Simulation summary

crystal & space group & functional & result \\
\hline
intermetallic WMnRh$_{6}$ & P4/mmm & r2SCAN with spin–orbit coupling & magnetocrystalline anisotropy K 1.36 MJ/m³; magnetocrystalline anisotropy energy 0.94 meV per magnetic atom; magnetic anisotropy field H$_{K}$ 8.7 T; κ (magnetic hardness) 3.31; theoretical (BH)_max 31 kJ/m³; spin magnetisation 0.39 T \\
intermetallic LaFeNi$_{3}$Cu & P-6m2 & r2SCAN with spin–orbit coupling & magnetocrystalline anisotropy K -1.76 MJ/m³; magnetocrystalline anisotropy energy -0.97 meV per magnetic atom; spin magnetisation 0.50 T \\
intermetallic ZrW$_{2}$Fe$_{9}$ & R-3m & r2SCAN with spin–orbit coupling & magnetocrystalline anisotropy K -4.84 MJ/m³; magnetocrystalline anisotropy energy -0.53 meV per magnetic atom; spin magnetisation 1.52 T \\
W$_{3}$MnB$_{4}$ (tungsten manganese boride) & Pmm2 & r2SCAN with spin–orbit coupling & magnetocrystalline anisotropy K 1.17 MJ/m³; magnetocrystalline anisotropy energy 0.58 meV per magnetic atom; magnetic anisotropy field H$_{K}$ 7.5 T; κ (magnetic hardness) 3.10; theoretical (BH)_max 30 kJ/m³; spin magnetisation 0.39 T \\
Fe2IrZn & P4/mmm & r2SCAN with spin–orbit coupling & magnetocrystalline anisotropy K 4.77 MJ/m³; magnetocrystalline anisotropy energy 0.77 meV per magnetic atom; magnetic anisotropy field H$_{K}$ 8.4 T; κ (magnetic hardness) 1.71; theoretical (BH)_max 410 kJ/m³; spin magnetisation 1.44 T \\
intermetallic CoRhPt$_{2}$ & P4mm & r2SCAN with spin–orbit coupling & magnetocrystalline anisotropy K 3.20 MJ/m³; magnetocrystalline anisotropy energy 1.1 meV per magnetic atom; magnetic anisotropy field H$_{K}$ 9.9 T; κ (magnetic hardness) 2.47; theoretical (BH)_max 131 kJ/m³; spin magnetisation 0.81 T \\
AgMnO$_{2}$ (silver manganese oxide) & C2/m & r2SCAN with spin–orbit coupling & magnetocrystalline anisotropy K 1.92 MJ/m³; magnetocrystalline anisotropy energy 0.60 meV per magnetic atom \\
intermetallic FeNiPtCu & I-4m2 & r2SCAN with spin–orbit coupling & magnetocrystalline anisotropy K 1.53 MJ/m³; magnetocrystalline anisotropy energy 0.24 meV per magnetic atom; magnetic anisotropy field H$_{K}$ 4.0 T; κ (magnetic hardness) 1.43; theoretical (BH)_max 187 kJ/m³; spin magnetisation 0.97 T \\
Co3S8 & R-3 & r2SCAN with spin–orbit coupling & magnetocrystalline anisotropy K 0.033 MJ/m³; magnetocrystalline anisotropy energy 0.011 meV per magnetic atom; spin magnetisation 0.07 T \\
BaCuMnTe3 & Cmcm & r2SCAN with spin–orbit coupling & magnetocrystalline anisotropy K 2.36 MJ/m³; magnetocrystalline anisotropy energy 2.5 meV per magnetic atom; magnetic anisotropy field H$_{K}$ 21 T; κ (magnetic hardness) 6.05; theoretical (BH)_max 16 kJ/m³; spin magnetisation 0.28 T \\
VS$_{2}$ (vanadium disulfide) & P-6m2 & r2SCAN with spin–orbit coupling & magnetocrystalline anisotropy K -0.38 MJ/m³; magnetocrystalline anisotropy energy -0.13 meV per magnetic atom \\
Fr$_{2}$MnCl$_{5}$ (francium manganese chloride) & I4mm & r2SCAN with spin–orbit coupling & magnetocrystalline anisotropy K 0.16 MJ/m³; magnetocrystalline anisotropy energy 0.27 meV per magnetic atom; spin magnetisation 0.17 T \\
intermetallic V$_{5}$Ir$_{4}$Pt & P4/mmm & r2SCAN with spin–orbit coupling & magnetocrystalline anisotropy K 0.58 MJ/m³; magnetocrystalline anisotropy energy 0.25 meV per magnetic atom \\
Hf5Fe4Ag & P4/mmm & r2SCAN with spin–orbit coupling & magnetocrystalline anisotropy K 0.69 MJ/m³; magnetocrystalline anisotropy energy 0.18 meV per magnetic atom \\
intermetallic HfCoPtZn & F-43m & r2SCAN with spin–orbit coupling & magnetocrystalline anisotropy K -4.10 MJ/m³; magnetocrystalline anisotropy energy -1.5 meV per magnetic atom \\
Sr6MnO8 & Fm-3m & r2SCAN with spin–orbit coupling & magnetocrystalline anisotropy K -0.0023 MJ/m³; magnetocrystalline anisotropy energy -0.0036 meV per magnetic atom \\